DFT results

Task: estimate the HSE06 result for orthorhombic titanium monotelluride in Pnma.
Answer: unit-cell volume (8 atoms) 169.2 Å³ and volume per atom 21.15 Å³

Task: estimate the PET-MAD-S 1.6 (machine-learned potential) result for La5TlSe4 in I4/m.
Answer: unit cell volume (20 atoms) 590.2 Å³ and volume per atom 29.51 Å³

Task: estimate the r2SCAN result for tetragonal NiTi2V in P4/mmm.
Answer: volume of the unit cell (Z = 1) 56.39 Å³

Task: estimate the PET-MAD-S 1.6 (machine-learned potential) result for cubic cesium lead bromide in Pm-3m.
Answer: unit cell volume 209.3 Å³, number of formula units Z 1 and volume per atom 41.86 Å³

Q: What does PBEsol give for rhombohedral BiMg5 in R32?
A: The unit-cell volume (hexagonal axes, Z = 3) is 427.0 Å³.

Task: estimate the r2SCAN result for tetragonal Ag2Cs2F9 in I4/m.
Answer: unit-cell volume (26 atoms) 561.9 Å³ and volume per atom 21.61 Å³

Q: What does PET-OMat-S+D3(BJ) (machine-learned potential) give for tetragonal SSeZn2 in P-4m2?
A: The cell volume V is 84.08 Å³ and the number of formula units Z is 1.

Q: What does PBE give for hexagonal Be2HZr in P-6m2?
A: The volume of the unit cell is 41.00 Å³ and the number of atoms in the cell is 4.

Q: What does r2SCAN give for orthorhombic Cr6Ge6Sc in Amm2?
A: The unit-cell volume is 395.5 Å³, the number of formula units Z is 2 and the volume per atom is 15.21 Å³.

Task: estimate the r2SCAN+rVV10 result for orthorhombic Al2S3SeZn in Pnma.
Answer: unit cell volume 606.8 Å³, number of atoms in the cell 28 and volume per atom 21.67 Å³

Task: estimate the r2SCAN result for tetragonal AlMo6Si in P4/mmm.
Answer: volume of the unit cell (Z = 1) 121.0 Å³ and volume per atom 15.13 Å³

Task: estimate the r2SCAN result for triclinic AgF6Pb in P-1.
Answer: cell volume (Z = 1) 122.6 Å³

Q: What does r2SCAN give for hexagonal B2Co3Ta in P6/mmm?
A: The unit cell volume (6 atoms) is 57.90 Å³ and the volume per atom is 9.650 Å³.

Q: What does r2SCAN give for monoclinic potassium germyl in P21/m?
A: The cell volume is 167.9 Å³, the number of atoms in the cell is 10 and the volume per atom is 16.79 Å³.

Q: What does rVV10 give for monoclinic PtS4W in P2/m?
A: The conventional cell volume is 118.3 Å³ and the number of atoms in the cell is 6.

Task: estimate the r2SCAN result for monoclinic BiO6RhSr2 in C2/m.
Answer: unit cell volume (20 atoms) 269.6 Å³

Task: estimate the MACE-MPA-0+D3(BJ) (machine-learned potential) result for alpha-beryllium chloride.
Answer: cell volume V (Z = 4) 271.1 Å³

Task: estimate the SevenNet-l3i5+D3(BJ) (machine-learned potential) result for cubic Ba2O6PbTi in Fm-3m.
Answer: unit cell volume 578.4 Å³ and number of atoms in the cell 40

Task: estimate the PBEsol result for tetragonal lead zirconate in P4mm.
Answer: unit-cell volume 72.11 Å³ and number of formula units Z 1

Task: estimate the r2SCAN result for rhombohedral C19Lu12V8 in R-3m.
Answer: volume of the unit cell (hexagonal axes) 1443 Å³, number of atoms in the cell 117 and volume per atom 12.33 Å³

Task: estimate the r2SCAN+rVV10 result for Ge2SiP4 in Pnma.
Answer: unit cell volume 636.4 Å³, number of atoms in the cell 28 and volume per atom 22.73 Å³

Task: estimate the r2SCAN result for tetragonal Cu4Ga3Hg8PdS16 in I-4.
Answer: unit-cell volume (Z = 2) 1410 Å³

Q: What does PBEsol give for BAl2P2As in Imm2?
A: The unit cell volume is 216.6 Å³, the number of atoms in the cell is 12 and the volume per atom is 18.05 Å³.

Task: estimate the PBEsol result for tetragonal Au3BaGa in I4mm.
Answer: volume of the unit cell (Z = 2) 226.9 Å³ and volume per atom 22.69 Å³